At the HSE06 level, Al₅H₆C₃(PO₄)₅ in P2₁ shows a cell volume (78 atoms) of 1034 Å³.
According to MACE-MPA-0 (machine-learned potential), PtHg₅ in P6̄2m (remark: doubtful: it relaxed to a cell whose proportions differ from the given one's by over 8%) has a cell volume of 135.7 Å³ and a number of atoms in the cell of 6.
At the r2SCAN+rVV10 level, ZnV₂O₆ in C2 shows a cell volume (18 atoms) of 272.5 Å³.
At the PBEsol level, Mg₂SnTe₃ in P3̄m1 shows a cell volume (Z = 1) of 166.2 Å³ and a volume per atom of 27.70 Å³.
According to LDA, Ca₃Mg in P6₃/mmc has a cell volume (Z = 2) of 263.9 Å³.
According to r²SCAN, ScNb3C4 in Cmmm has a cell volume (Z = 2) of 183.0 Å³ and a volume per atom of 11.44 Å³.
According to SevenNet-l3i5 (machine-learned potential), η-AuSn₄ in Ccce has a cell volume of 526.7 Å³ and a number of atoms in the cell of 20.
According to r2SCAN+rVV10, BaSbP in P2₁/m has a cell volume of 183.0 Å³, a number of formula units Z of 2 and a volume per atom of 30.50 Å³.